Calculations on CoPa4O10 (I4/m, tetragonal) with r²SCAN+U yield a μ_Co of 2.68 Bohr magnetons and a μ_Pa of -0.37 Bohr magnetons. Calculations on Sr5Ga2 (C2/c, monoclinic) with r2SCAN yield a μ_Ga of 0.22 Bohr magnetons. Calculations on Sc12Co6Sb (Im-3, cubic) with r2SCAN yield a μ_Sc of -0.11 Bohr magnetons and a μ_Co of 0.67 Bohr magnetons. Calculations on Bi2Co2O7 (Fd-3m, cubic) with r²SCAN+U yield a μ_Bi of 0.07 Bohr magnetons and a μ_Co of 0.19 Bohr magnetons. With r²SCAN+rVV10, we obtain for PuC10O2N2H10Cl4 (P-1, triclinic) a μ_Pu of 1.62 Bohr magnetons and a μ_O of -0.10 Bohr magnetons. With r2SCAN, we obtain for RhPd7 (Fm-3m, cubic) a μ_Rh of 1.27 Bohr magnetons. With r2SCAN, we obtain for CuTiVS4 (Pmma, orthorhombic) a μ_V of 1.65 Bohr magnetons. Calculations on Na2Ce(CO3)(PO4) (P21/m, monoclinic) with r²SCAN+U yield a μ_Ce of 0.95 Bohr magnetons. With r²SCAN+rVV10, we obtain for TlPuH2Cl8 (P-1, triclinic) a μ_Pu of 3.16 Bohr magnetons. Calculations on Ti4Mn3Co (Pmmm, orthorhombic) with r2SCAN yield a μ_Co of 1.29 Bohr magnetons. With r²SCAN+rVV10, we obtain for cesium europium bromide (Pnma, orthorhombic) a μ_Eu of 6.89 Bohr magnetons. With r²SCAN+rVV10, we obtain for LiTlPuCl5 (C2/c, monoclinic) a μ_Pu of 4.70 Bohr magnetons.